Simulation summary

formula & symmetry & theory & result \\
\hline
Ca2SrBaSb2O & I4mm, No. 107 & DFT-PBEsol & elastic constant C13 23.46 GPa; elastic constant C33 68.47 GPa; elastic constant C44 22.93 GPa; Poisson's ratio (Hill average) 0.231; longitudinal speed of sound in a polycrystal 4.206 km/s; transverse speed of sound in a polycrystal 2.488 km/s \\
TiAs2O6H2 & P-3, No. 147 & HSE06+D3(BJ) & elastic constant C13 21.21 GPa; elastic constant C33 40.12 GPa; elastic constant C44 30.78 GPa; Poisson's ratio (Hill average) 0.140 \\
Cs2YScSe4 & P-3m1 & DFT-r2SCAN & elastic constant C13 22.61 GPa; elastic constant C33 81.07 GPa; elastic constant C44 23.59 GPa; Poisson's ratio (Hill average) 0.251; longitudinal speed of sound in a polycrystal 3.869 km/s; transverse speed of sound in a polycrystal 2.231 km/s \\
Cu8Ni3Co & P-3m1, No. 164 & DFT-PBEsol & elastic constant C13 109.3 GPa; elastic constant C33 327.3 GPa; elastic constant C44 60.17 GPa; highest zone-centre vibration of the computed cell 283.1 cm⁻¹; largest spin moment on one atom 1.547 μB; energy of mixing from NiCu2 and CoCu2 in the P-3m1 structure 11.09 meV/atom \\